DFT (r2SCAN) predicts that BaSrCrRuO6 (P63mc) has a calculated density of 6.11 g/cm^3, a signed distance to the hull of all other phases (positive above) of 31 meV/atom and a cohesive energy (E_coh) of 5.46 eV atom⁻¹.
HSE06 with spin–orbit coupling predicts that p-type transport in Th2AlH4 (I4/mcm, #140) has a peak thermoelectric power factor per relaxation time at room temperature of 0.53 ×10¹⁰ W/(m K² s), a peak thermoelectric power factor per relaxation time at 600 K of 1.4 ×10¹⁰ W/(m K² s) and a peak thermoelectric power factor per relaxation time at 900 K of 1.8 ×10¹⁰ W/(m K² s).
DFT (r2SCAN) gives V2RhGa (I4/mmm, #139) a magnetization M of 0.00 μ_B/atom.
r²SCAN+rVV10 predicts that Na2PuSbTe4 (P2/m, #10) has a conduction-band effective mass of 11.00 m₀.